Simulation summary

r2SCAN gives Y₈As₃PS₄ (R-3m) a permittivity at 633 nm (ε1) of 2.4 and a permittivity at 633 nm (ε2) of 0.82. r2SCAN predicts that Ta₃V₂Ru (P4/mmm) has a permittivity at 633 nm (ε1) of -0.46 and a permittivity at 633 nm (ε2) of 25.